Calculated properties

When BiCa2F2 (I4/mmm) is calculated with r2SCAN meta-GGA, the spectral width of the hyperbolic regime is 2.29 eV and the interband ε_2 averaged over 800–2500 nm is 0.17.
We ran r2SCAN meta-GGA on CaGa2MgPd (Imm2) and found that its incompressibility is 66 GPa.
We ran r2SCAN+rVV10 on Na2SO4·8H2O (P-1) and found that its incompressibility is 31 GPa.
When C15H14N2O (P21) is calculated with r2SCAN+rVV10, the average QTAIM charge of C is 0.15 e, the average QTAIM charge of H is 0.11 e, the average QTAIM charge of O is -1.26 e and the average QTAIM charge of N is -1.31 e.